## CaY2Si3O10 (P-1, No. 2)
r²SCAN results
stiffness coefficient c45: 9.6 GPa
stiffness coefficient c46: -9.7 GPa
stiffness coefficient c56: 1.5 GPa

## Y2CoAuAl4 (Amm2, No. 38)
r²SCAN results
stiffness coefficient c11: 155 GPa
stiffness coefficient c12: 91.7 GPa
stiffness coefficient c13: 42.6 GPa
stiffness coefficient c22: 185 GPa
stiffness coefficient c23: 63.1 GPa
stiffness coefficient c33: 145 GPa

## C10H4Br4N2 (P-1, No. 2)
r2SCAN+rVV10 results
stiffness coefficient c24: -3.9 GPa
stiffness coefficient c25: 2.7 GPa
stiffness coefficient c26: -0.5 GPa
stiffness coefficient c34: 0.4 GPa
stiffness coefficient c35: -3.7 GPa
stiffness coefficient c36: -1.7 GPa

## Sc4Co3Ag (P4/mmm)
r²SCAN results
stiffness coefficient c11: 178 GPa
stiffness coefficient c12: 48.1 GPa
stiffness coefficient c13: 60.0 GPa
stiffness coefficient c33: 156 GPa
stiffness coefficient c44: 52.4 GPa
stiffness coefficient c66: 55.1 GPa